formula	space group	method	result
Cr₃C	Pnma, no. 62	DFT-PBEsol	unit cell volume (16 atoms) 150.9 Å³; volume per atom 9.429 Å³
Zn₅NaS₅I	Pca2₁, no. 29	r2SCAN+rVV10	unit cell volume (48 atoms) 1046 Å³; volume per atom 21.80 Å³
ScGe	Cmcm	DFT-PBE	unit cell volume (Z = 4) 155.7 Å³
Ta₃MnB₄	Pmm2, no. 25	MACE-MPA-0 (machine-learned potential)	unit cell volume 85.14 Å³; number of atoms in the cell 8
NdNiO2	P4/mmm	CHGNet 0.3.0 (machine-learned potential)	unit cell volume (Z = 1) 50.58 Å³
Mn2Sc2S5	P2/m	r2SCAN+rVV10	unit cell volume (Z = 8) 1436 Å³
Gd2SnO2Br4	Imm2	r2SCAN+rVV10	unit cell volume 431.3 Å³; number of formula units Z 2; volume per atom 23.96 Å³
Cd₃PAs	P-6m2, no. 187	DFT-PBEsol	unit cell volume (5 atoms) 125.3 Å³